Calculated properties

Crystal, Space group, Theory, Remark, Magnetic moment [μB per atom], expt.
β'-Mo9O26, -, r2SCAN+U, -, 0.00, -
Cr2GaC, P63/mmc, BEEF-vdW, in its own antiferromagnetic order, 0.00, -
W2Ni8Pt, C2/m, DFT (r2SCAN), -, 0.00, -
Y3Co2Ni, P4/mmm, DFT (r2SCAN), -, 0.19, -
InWN3, Cmme, DFT (r2SCAN), -, 0.00, -
NbS2, C2/m, rev-vdW-DF2, -, 0.00, -
TiMn3Pd12, P4/mmm, DFT (r2SCAN), -, 0.00, -
FeCo, Fd-3m, DFT (r2SCAN), -, 2.34, "FeCo (CuZn type, Pm-3m): saturation moment per atom = 2.35 μB (0 K, ordered state)"